{"compound": "monoclinic Cu2HgSiTe2S2", "space_group": "#5", "system": "T = 300 K", "method": "r²SCAN", "median MFP of heat-carrying phonons [nm]": 53, "median heat-carrier speed [km s⁻¹]": 1.7, "median τph (heat carriers) [ps]": 25}